Simulation summary

ZrCuNS (R3̄m, No. 166) by DFT-r2SCAN => vibrational contribution to the free energy at 50 K 50 meV/atom, vibrational contribution to the free energy at 100 K 48 meV/atom, vibrational contribution to the free energy at 200 K 34 meV/atom, vibrational contribution to the free energy at 298 K 12 meV/atom, vibrational contribution to the free energy at 600 K -96 meV/atom, vibrational contribution to the free energy at 1000 K -296 meV/atom